compound	symmetry	functional	result
Zr3I4Br2	Cm	vdW-DF-cx	conventional cell volume (Z = 2) 509.9 Å³
alpha-MoB2	P6/mmm	PET-OMAD-S (machine-learned potential)	conventional cell volume (3 atoms) 25.89 Å³
Ti5N3S2	R-3m	r²SCAN	volume of the conventional unit cell (hexagonal axes, Z = 3) 345.3 Å³
V4AuSiB2	Amm2	MACE-MPA-0 (machine-learned potential)	volume of the conventional unit cell (16 atoms) 200.2 Å³
Al-W compound AlW3	R-3m	EAM (force field)	unit cell volume (hexagonal axes) 635.8 Å³; number of atoms in the cell 36
barium zirconium tin oxide Ba2ZrSnO6	P-3m1	HSEsol	unit cell volume 436.8 Å³; number of formula units Z 3
antiperovskite Sr3SnO	-	WC	unit cell volume 132.8 Å³; number of atoms in the cell 5
Zr-Nb compound ZrNb2	P4/nmm	r2SCAN+D4	cell volume V 117.5 Å³; number of formula units Z 2
Ca7Mn8Si17O48	P1	r2SCAN+U	conventional cell volume 935.2 Å³; number of atoms in the cell 80
Bi2Sb2Te5Se	Pm	PBE+D3(BJ)	unit cell volume 317.0 Å³; number of formula units Z 1
CdZn4STe4	Cm	r²SCAN	cell volume V 558.7 Å³; number of formula units Z 2; volume per atom 27.94 Å³
Cd2Ga3P3Se2	P21	r2SCAN+rVV10	unit cell volume (Z = 8) 1848 Å³
lithium tantalum niobium oxide Li2TaNbO6	R3	LDA	cell volume (hexagonal axes) 309.3 Å³; number of atoms in the cell 30
lithium aluminum oxide LiAlO2	I-42d	HISS	conventional cell volume (Z = 4) 159.6 Å³; volume per atom 9.975 Å³
RuSbO4	I41md	r²SCAN	unit cell volume (24 atoms) 270.5 Å³
ZrSHCl	R3m	HSE06+D3(BJ)	unit-cell volume (hexagonal axes, Z = 3) 192.0 Å³
HfTi5C3N3	Pm	PET-OMat-S (machine-learned potential)	cell volume 123.6 Å³; number of formula units Z 1
Ti-Mn-Co compound Ti3MnCo4	R-3m	r²SCAN	cell volume (hexagonal axes) 310.6 Å³; number of formula units Z 3
Pt-Li compound PtLi8	I4/mmm	r²SCAN	unit-cell volume 304.4 Å³; number of atoms in the cell 18; volume per atom 16.91 Å³
tetragonal MoGe2	-	GGA-PBE	conventional cell volume 92.28 Å³; number of formula units Z 2
pyrite-type SiN2	-	PET-OMAD-S+D3(BJ) (machine-learned potential)	unit cell volume (Z = 4) 86.67 Å³
Hg3SnSe3Te	Amm2	MACE-MPA-0 (machine-learned potential)	unit cell volume 423.9 Å³; number of atoms in the cell 16
barium yttrium oxide Ba3Y4O9	R32	r²SCAN	cell volume (hexagonal axes) 819.4 Å³; number of atoms in the cell 48; volume per atom 17.07 Å³
BeCdSeTe	I2_12_12_1	GGA-PBEsol	unit-cell volume 392.0 Å³; number of atoms in the cell 16; volume per atom 24.50 Å³